{"compound": "FePd2", "space_group": "I4/mmm, no. 139", "method": "DFT (r2SCAN)", "unit cell volume (6 atoms) [Å³]": 84.90}
{"compound": "GeHfRh", "space_group": "Pnma, no. 62", "method": "DFT (r2SCAN)", "unit cell volume (Z = 4) [Å³]": 195.7}
{"compound": "MgS2Sr", "space_group": "R-3m, no. 166", "method": "revPBE", "unit cell volume (hexagonal axes) [Å³]": 276.7, "number of atoms in the cell": 12}
{"compound": "Zr3Nb2Sn2Si", "space_group": "P63/mmc", "method": "DFT (r2SCAN)", "unit cell volume (Z = 6) [Å³]": 970.6}